LaAuS in P4/nmm | r²SCAN+rVV10 | density of states at the Fermi energy 0.30 per eV per atom